r2SCAN, of the electrons alone, at long wavelengths run on ZnNi(CN)4 (P42/mcm) finished: index of refraction = 1.637, linear birefringence = 0.135
r2SCAN, of the electrons alone, at long wavelengths run on Hg2Nb2O7 (Ima2) finished: index of refraction = 2.563, linear birefringence = 0.076
r2SCAN, of the electrons alone, at long wavelengths run on FO6P2Y (I-42d) finished: index of refraction = 1.524, linear birefringence = 0.017
r2SCAN, of the electrons alone, at long wavelengths run on Bi2CdS4 (C2/m) finished: index of refraction = 3.095, linear birefringence = 0.389
r2SCAN, of the electrons alone, at long wavelengths run on Ba2BiScO6 (Fm-3m) finished: index of refraction = 2.154, linear birefringence = 0.000
r2SCAN, of the electrons alone, at long wavelengths run on Ac3Cu3Sb4 (I-43d) finished: index of refraction = 4.475, linear birefringence = 0.000
r2SCAN, of the electrons alone, at long wavelengths run on CsNaAc2O4 (P3m1) finished: index of refraction = 1.903, linear birefringence = 0.118
r2SCAN, of the electrons alone, at long wavelengths run on F6MgRa2 (Fm-3m) finished: index of refraction = 1.560, linear birefringence = 0.000